Simulation summary

GaBi (P-3m1) was studied in r²SCAN+rVV10, where its unit-cell volume equals 118.2 Å³, its number of formula units Z equals 2 and its volume per atom equals 29.56 Å³.
Within PBEsol, LiGa (Fd-3m) (remark: doubtful) is found to have a unit cell volume (16 atoms) of 232.7 Å³.
Within r2SCAN, Li2Zn3GeP4 (I-42m) is found to have a unit-cell volume of 347.0 Å³ and a number of atoms in the cell of 20.
Na2LaReN4 (I-4) was studied in PET-OMat-S (machine-learned potential), where its unit-cell volume (Z = 2) equals 286.7 Å³.
ZrGeS3Se (Cmc21) was studied in HSE06+D3(BJ), where its unit cell volume equals 505.7 Å³ and its number of atoms in the cell equals 24.
Li2PbGeS3Se (Cm) was studied in PBEsol, where its unit cell volume equals 335.5 Å³ and its number of atoms in the cell equals 16.
Within r²SCAN+rVV10, CsSb4O6Cl (P6/mmm) is found to have a unit cell volume (Z = 1) of 271.7 Å³ and a volume per atom of 22.64 Å³.
Within PBEsol, Fe5CoNi6 (Cmmm) is found to have a volume of the unit cell (24 atoms) of 257.3 Å³.
BaPtAuIn (R3m) was studied in r2SCAN, where its unit cell volume (hexagonal axes, Z = 3) equals 320.6 Å³.
Ba2AuO2Cl (R-3m) was studied in SevenNet-0 (machine-learned potential), where its unit cell volume (hexagonal axes) equals 484.1 Å³ and its number of atoms in the cell equals 18.
Within PBE, rocksalt neodymium monosulfide is found to have a conventional cell volume of 190.8 Å³ and a number of formula units Z of 4.
Fr3OBr (P63/mmc) was studied in r2SCAN, where its cell volume V (Z = 2) equals 407.2 Å³.
Within PBE+D3(BJ), BiSbTe3 (C2/m) is found to have a unit-cell volume of 634.9 Å³ and a number of atoms in the cell of 20.
Al3Ga3P2As3Sb (Cm) was studied in PBEsol, where its unit cell volume (Z = 2) equals 547.9 Å³.
Zr2Al (I4/mcm) was studied in LDA, where its volume of the conventional unit cell (Z = 4) equals 238.6 Å³.
MnRuCu3As (P21/m) was studied in r2SCAN, where its unit cell volume (48 atoms) equals 636.0 Å³.